Simulation summary

We ran r2SCAN on orthorhombic Fe₅As in No. 65 and found that its mean Bader charge (Fe) is 0.14 e and its mean Bader charge (As) is -0.72 e.
When orthorhombic YbPtIn₂ in No. 63 is calculated with r2SCAN, the mean Bader charge (Yb) is 1.41 e, the mean Bader charge (Pt) is -1.60 e and the mean Bader charge (In) is 0.10 e.
We ran r2SCAN on cubic HfRhIrAl in No. 216 and found that its mean Bader charge (Hf) is 1.79 e, its mean Bader charge (Rh) is -1.32 e, its mean Bader charge (Ir) is -2.32 e and its mean Bader charge (Al) is 1.84 e.
We ran r2SCAN+rVV10 on monoclinic CsPuVS₄ in No. 11 and found that its mean Bader charge (Cs) is 0.83 e, its mean Bader charge (Pu) is 1.81 e, its mean Bader charge (V) is 1.52 e and its mean Bader charge (S) is -1.04 e.
When orthorhombic Sc₄C₂Se in No. 63 is calculated with r2SCAN, the mean Bader charge (Sc) is 1.57 e, the mean Bader charge (C) is -2.29 e and the mean Bader charge (Se) is -1.56 e.
When tetragonal HfTaSi in No. 139 is calculated with r2SCAN, the mean Bader charge (Hf) is 1.41 e, the mean Bader charge (Ta) is 0.37 e and the mean Bader charge (Si) is -1.78 e.
When rhombohedral PbUSn₂S₆ in No. 146 is calculated with r2SCAN+rVV10, the mean Bader charge (Pb) is 1.15 e, the mean Bader charge (U) is 2.16 e, the mean Bader charge (Sn) is 1.19 e and the mean Bader charge (S) is -0.95 e.
When triclinic Lu₁₁Y₅O₂₄ in No. 1 is calculated with r2SCAN, the mean Bader charge (Lu) is 2.18 e, the mean Bader charge (Y) is 2.21 e and the mean Bader charge (O) is -1.46 e.
We ran r2SCAN on La3Pt7Si4 in C2/m and found that its mean Bader charge (La) is 1.62 e, its mean Bader charge (Pt) is -1.03 e and its mean Bader charge (Si) is 0.58 e.
We ran r2SCAN on tetragonal YNi₂Ge₂ in No. 129 and found that its mean Bader charge (Y) is 1.75 e, its mean Bader charge (Ni) is -0.51 e and its mean Bader charge (Ge) is -0.37 e.
We ran r2SCAN+rVV10 on tetragonal Pb₂Cu(OH)₂Cl₃ in No. 142 and found that its mean Bader charge (Pb) is 1.40 e, its mean Bader charge (Cu) is 0.62 e, its mean Bader charge (O) is -1.24 e, its mean Bader charge (H) is 0.58 e and its mean Bader charge (Cl) is -0.70 e.
We ran r2SCAN+rVV10 on C8H8N4O2S in Cc and found that its mean Bader charge (C) is 0.07 e, its mean Bader charge (H) is 0.17 e, its mean Bader charge (O) is -1.38 e, its mean Bader charge (N) is -0.45 e and its mean Bader charge (S) is 2.61 e.
When tetragonal La₅Ni₂Zn in No. 140 is calculated with r2SCAN, the mean Bader charge (La) is 0.88 e, the mean Bader charge (Ni) is -1.43 e and the mean Bader charge (Zn) is -1.51 e.
When monoclinic Ti₆ON₅ in No. 12 is calculated with r2SCAN, the mean Bader charge (Ti) is 1.79 e, the mean Bader charge (O) is -1.47 e and the mean Bader charge (N) is -1.86 e.
We ran r2SCAN on orthorhombic BaYGa₃O₇ in No. 35 and found that its mean Bader charge (Ba) is 1.63 e, its mean Bader charge (Y) is 2.30 e, its mean Bader charge (Ga) is 1.89 e and its mean Bader charge (O) is -1.37 e.
We ran r2SCAN on Y12Ni6Pd in Im-3 and found that its mean Bader charge (Y) is 1.23 e, its mean Bader charge (Ni) is -1.82 e and its mean Bader charge (Pd) is -2.50 e.
When rhombohedral MnMoF₆ in No. 148 is calculated with r2SCAN+U, the mean Bader charge (Mn) is 1.70 e, the mean Bader charge (Mo) is 2.66 e and the mean Bader charge (F) is -0.73 e.
We ran r2SCAN on Sc3MgFe8 in R3m and found that its mean Bader charge (Sc) is 1.44 e, its mean Bader charge (Mg) is 1.53 e and its mean Bader charge (Fe) is -0.73 e.
When monoclinic Na₅P₃O₁₀ (sodium tripolyphosphate) in No. 15 is calculated with r2SCAN, the mean Bader charge (Na) is 0.90 e, the mean Bader charge (P) is 3.85 e and the mean Bader charge (O) is -1.60 e.
We ran r2SCAN on rhombohedral Mg₄Ag₃Au in No. 166 and found that its mean Bader charge (Mg) is 1.57 e, its mean Bader charge (Ag) is -1.37 e and its mean Bader charge (Au) is -2.17 e.
We ran r2SCAN on Ba2Mg2B2TeO10 in Cmce and found that its mean Bader charge (Ba) is 1.62 e, its mean Bader charge (Mg) is 1.78 e, its mean Bader charge (B) is 2.41 e, its mean Bader charge (Te) is 3.37 e and its mean Bader charge (O) is -1.50 e.
We ran r2SCAN on BaSrCuSi3 in Fmmm and found that its mean Bader charge (Ba) is 1.22 e, its mean Bader charge (Sr) is 1.37 e, its mean Bader charge (Cu) is -0.41 e and its mean Bader charge (Si) is -0.73 e.
When tetragonal Ba₃NiO₅ in No. 140 is calculated with r2SCAN+U, the mean Bader charge (Ba) is 1.56 e, the mean Bader charge (Ni) is 1.42 e and the mean Bader charge (O) is -1.22 e.
When orthorhombic CrZn₃ in No. 63 is calculated with r2SCAN, the mean Bader charge (Cr) is 0.58 e and the mean Bader charge (Zn) is -0.19 e.